We ran HSE06 on vacancy-mediated beryllium diffusion on the zinc sublattice in zinc-blende ZnTe (-2 charge state) and found that its 3D migration barrier is 1.67 eV and its energy of the highest-lying transition state in which the impurity atom moves is 1.67 eV.
We ran HSE06 on molybdenum hopping between interstitial positions in hexagonal lanthanum oxide (+6 charge state) and found that its ΔE_m for migration in the (0 0 1) plane is 1.62 eV.